Calculated properties

formula & space group & system & measured & theory & calculated E$_g$ [eV] \\
\hline
rock-salt RaSe & Fm-3m & - & - & HSE06 & 3.09 \\
GeS$_2$ & I$\bar{4}$2d & - & GeS2 (amorphous): optical gap 3.07 eV (298 K, Tauc gap) & MS0 & 3.28 \\
Li2Mg2Hg3Al2S9 & P1 & - & - & HSE06 & 2.96 \\
In5AlP4Bi2 & P3m1 & on the lattice of In5AlP4Sb2 & - & MS0 & 0.00 \\